Co₄Ag₃ (R3̄m), -1.5% uniaxial strain parallel to [112̄0]
functional: PBEsol+DMFT
coefficient of the T-linear term in the electronic heat capacity: 112.07 mJ/(mol K²)

Mg₂Pt (I4/mcm)
functional: r2SCAN meta-GGA
Cp(300 K): 71.1 J/(mol K)
heat capacity per unit mass at 300 K: 0.292 kJ/(kg K)
electronic heat capacity: 0.6 J/(mol K)

LiSi3P3 (Pbam)
functional: a learned potential, harmonic, at constant volume, without any electrons' part, on a structure that the potential relaxed and DFT didn't
MLIP harmonic CV(298 K): 143.5 J/(mol K)

Mg₃Au₁₂In (P4/mmm)
functional: r2SCAN meta-GGA
E_above_hull: 24 meV atom⁻¹
cohesion energy: 3.36 eV/atom
density of states at the Fermi level: 0.29 per eV per atom
bare Sommerfeld coefficient: 10.7 mJ/(mol K²)
crystallographic density Dx: 15.05 g/cm^3
heat of formation with spin-orbit effects included: -0.327 eV/atom

LuNi₄B (P6/mmm)
functional: r2SCAN meta-GGA
E_above_hull: 0.0 meV atom⁻¹
cohesion energy: 5.34 eV/atom
density of states at the Fermi level: 0.39 per eV per atom
bare Sommerfeld coefficient: 5.46 mJ/(mol K²)
crystallographic density Dx: 9.85 g/cm^3

Ba2Pt3O8 (R-3m)
functional: r2SCAN meta-GGA
isochoric molar heat capacity at 50 K: 52 J/(mol K)
isochoric molar heat capacity at 100 K: 109 J/(mol K)
isochoric molar heat capacity at 200 K: 198 J/(mol K)
isochoric molar heat capacity at 298 K: 250 J/(mol K)
isochoric molar heat capacity at 600 K: 302 J/(mol K)
isochoric molar heat capacity at 1000 K: 316 J/(mol K)

amorphous Ca70Zr20Mg10
functional: r2SCAN meta-GGA
remark: a learned potential made the glass; the alloy has partly unmixed
phonon entropy at 300 K: 4.99 k_B per atom
zero-point energy per atom: 22.6 meV atom⁻¹

La₂AgC₂ (C2/c)
functional: r2SCAN meta-GGA
E_above_hull: 6 meV atom⁻¹
cohesion energy: 5.49 eV/atom
density of states at the Fermi level: 0.55 per eV per atom
bare Sommerfeld coefficient: 6.45 mJ/(mol K²)
crystallographic density Dx: 6.13 g/cm^3

Ni₅IrTe₁₂ (C2/m)
functional: r2SCAN+rVV10
E_above_hull: 11 meV atom⁻¹
cohesion energy: 3.70 eV/atom
density of states at the Fermi level: 0.46 per eV per atom
bare Sommerfeld coefficient: 19.8 mJ/(mol K²)
crystallographic density Dx: 7.81 g/cm^3
heat of formation with spin-orbit effects included: -0.249 eV/atom

Ba₃GeO₅ (P4/ncc)
functional: r2SCAN meta-GGA
50 K vibrational entropy: 32.4 J/(mol K)
100 K vibrational entropy: 93.6 J/(mol K)
200 K vibrational entropy: 192.6 J/(mol K)
298 K vibrational entropy: 264.6 J/(mol K)
600 K vibrational entropy: 405.9 J/(mol K)
1000 K vibrational entropy: 517.5 J/(mol K)

CoRh₂Se₂ (Ibam)
functional: r2SCAN meta-GGA
E_above_hull: 153 meV atom⁻¹
cohesion energy: 4.33 eV/atom
density of states at the Fermi level: 0.44 per eV per atom
bare Sommerfeld coefficient: 5.20 mJ/(mol K²)
crystallographic density Dx: 9.36 g/cm^3

Y₃Pd₂Au (Cmmm)
functional: r2SCAN meta-GGA
E_above_hull: 43 meV atom⁻¹
cohesion energy: 4.89 eV/atom
density of states at the Fermi level: 0.63 per eV per atom
bare Sommerfeld coefficient: 8.88 mJ/(mol K²)
crystallographic density Dx: 8.52 g/cm^3
heat of formation with spin-orbit effects included: -0.902 eV/atom